[WC] ordered SrSe0.75S0.25 (Pm-3m, #221): formation enthalpy = -2.28 eV/atom
[r2SCAN] Hf10RuSb5 (I422, #97): formation enthalpy = -0.56 eV/atom
[r2SCAN] ScNiAu2 (I-4m2, #119): formation enthalpy = -0.54 eV/atom
[PET-OMAD-S (machine-learned potential)] fluorite-type copper dialuminide: formation enthalpy = -0.18 eV/atom; vs measured: CuAl2 (I4/mcm): formation enthalpy = -9.75 kcal/mol (298 K)